Calculations on RbCuHfS3 in Cmcm with r²SCAN+rVV10 yield a unit cell volume (Z = 4) of 525.6 Å³ and a volume per atom of 21.90 Å³.
Calculations on PtPdSi2 in Pmc2_1 with DFT (LDA) yield a volume of the conventional unit cell of 116.4 Å³, a number of formula units Z of 2 and a volume per atom of 14.55 Å³.
Calculations on CaC6 in Pm-3m with MS2 yield a conventional cell volume of 62.58 Å³, a number of formula units Z of 1 and a volume per atom of 8.941 Å³.
With PET-OMat-S+D3(BJ) (machine-learned potential), we obtain for InGaP2 in Pmc21 a unit-cell volume (8 atoms) of 182.0 Å³ and a volume per atom of 22.75 Å³.
Calculations on Al2AsSb in R3m with DFT-PBEsol yield a cell volume V (hexagonal axes) of 312.6 Å³ and a number of formula units Z of 3.
With hybrid DFT (HSE06), we obtain for KRb3Ge2As4 in Cm a volume of the unit cell (20 atoms) of 667.9 Å³.
With DFT (r2SCAN), we obtain for Zr2FeCo3 in P6_3/mmc a unit cell volume of 170.8 Å³, a number of atoms in the cell of 12 and a volume per atom of 14.23 Å³.
Calculations on In5AsSb4 in Cm with MACE-MPA-0+D3(BJ) (machine-learned potential) yield a volume of the unit cell of 669.5 Å³, a number of formula units Z of 2 and a volume per atom of 33.47 Å³.
Calculations on Sn2Ge2SeSTe2 in Pm with hybrid DFT (HSE06) yield a unit cell volume of 217.7 Å³ and a number of atoms in the cell of 8.
Calculations on Ca8PtGe15O40 in P2 with r²SCANh yield a volume of the conventional unit cell of 693.8 Å³, a number of formula units Z of 1 and a volume per atom of 10.84 Å³.
Calculations on full-Heusler NbFe2Al in Fm-3m with MACE-MPA-0 (machine-learned potential) yield a unit cell volume of 208.0 Å³ and a number of atoms in the cell of 16.
Calculations on Be2Zn4Te2SSe3 in Cm with DFT-PBEsol yield a volume of the conventional unit cell of 523.3 Å³, a number of atoms in the cell of 24 and a volume per atom of 21.81 Å³.
Calculations on Cs2BaSiO4 in P2_1/m with DFT (r2SCAN) yield a unit cell volume of 324.2 Å³ and a number of formula units Z of 2.
With EAM (force field), we obtain for Fe6PtPd in Fm-3m a volume of the conventional unit cell (Z = 4) of 392.8 Å³ and a volume per atom of 12.28 Å³.
Calculations on NbSn2Se6 in C2/m with rVV10 yield a unit-cell volume of 470.9 Å³ and a number of formula units Z of 2.
With DFT (r2SCAN), we obtain for In2NSb in Pmn2_1 a volume of the conventional unit cell of 180.2 Å³ and a number of formula units Z of 2.
With PBEsol+D3, we obtain for SrLa2Se2F4 in I4/mmm a volume of the conventional unit cell of 333.6 Å³ and a number of atoms in the cell of 18.
With MACE-MPA-0 (machine-learned potential), we obtain for Lu2TaNbO8 in Immm a unit-cell volume of 312.6 Å³ and a number of formula units Z of 2.
Calculations on Zr3TiNb2Sn2Pb in Amm2 with DFT-PBEsol yield a unit cell volume (18 atoms) of 374.8 Å³.
Calculations on PdPt2Pb2 in R-3m with MS1 yield a unit cell volume (hexagonal axes) of 309.4 Å³, a number of formula units Z of 3 and a volume per atom of 20.63 Å³.
With mBEEF, we obtain for ZrCo2P2 in P-3m1 a cell volume (Z = 1) of 68.35 Å³.
Calculations on Ba2Ag4InSi3 in P-4m2 with r²SCAN+rVV10+SOC yield a cell volume of 226.5 Å³ and a number of atoms in the cell of 10.
Calculations on Y4N2Po3 in C2/m with DFT (r2SCAN) yield a conventional cell volume (Z = 2) of 487.3 Å³ and a volume per atom of 27.07 Å³.
Calculations on CoAg in P-6m2 with DFT-PBEsol yield a cell volume V (Z = 1) of 27.57 Å³ and a volume per atom of 13.79 Å³.